DFT results

At the r2SCAN+U+rVV10 level, ZnMn3O10 (P1) shows an incompressibility of 43 GPa.

At the PBEsol+D3(BJ) level, Ba2AgCuBi2 (P-6m2) shows a density of states N(E) averaged over approximately E_F ± 0.2 eV of 0.059 states/eV per atom.

At the r2SCAN level, AuAsOSe (P21) shows a convex hull distance ΔE_hull of 90 meV atom⁻¹, a cohesive energy per atom of 3.43 eV/atom, a density of 6.50 g cm⁻³ and a formation enthalpy with spin-orbit coupling of -0.501 eV/atom.

According to r2SCAN, Tb2BeAl2B7 (Amm2) has a volume of 10.6 Å3/atom.

At the r2SCAN level, BaGaF5 (P212121) (remark: signs depend on the cell's orientation) shows a d14 (SHG) of 0.10 pm/V.

According to r2SCAN, SrCaAuP (F-43m) has a computed E_g^dir of 1.05 eV and a computed band gap including spin-orbit coupling of 0.63 eV.

At the r2SCAN level, Mg2RuGa3 (R-3m) shows a volume of 16.4 Å3/atom.

According to r2SCAN+rVV10, Cs3AuO2 (P21/c) has a convex hull distance ΔE_hull of 0.0 meV atom⁻¹, a cohesive energy per atom of 3.16 eV/atom, a density of 6.18 g cm⁻³ and a formation enthalpy with spin-orbit coupling of -1.183 eV/atom.